Simulation summary

* Na<sub>2</sub>Li<sub>2</sub>PbO<sub>4</sub> (sodium lithium lead oxide) (space group C2/m): r2SCAN average Bader volume of Na 9.0 Å^3, average Bader volume of Li 3.0 Å^3, average Bader volume of Pb 14.1 Å^3, average Bader volume of O 18.3 Å^3
* RbCuAu<sub>2</sub>S<sub>2</sub> (rubidium copper gold sulfide) (space group C2/m): r2SCAN+rVV10 average Bader volume of Rb 27.3 Å^3, average Bader volume of Cu 16.2 Å^3, average Bader volume of Au 28.4 Å^3, average Bader volume of S 25.6 Å^3
* Mn<sub>2</sub>ZnAl intermetallic (space group P4/mmm): r2SCAN average Bader volume of Mn 14.4 Å^3, average Bader volume of Zn 15.4 Å^3, average Bader volume of Al 12.2 Å^3
* Ba<sub>2</sub>Rh<sub>4</sub>InSn intermetallic (space group P-3m1): r2SCAN average Bader volume of Ba 29.6 Å^3, average Bader volume of Rh 23.9 Å^3, average Bader volume of In 23.8 Å^3, average Bader volume of Sn 26.0 Å^3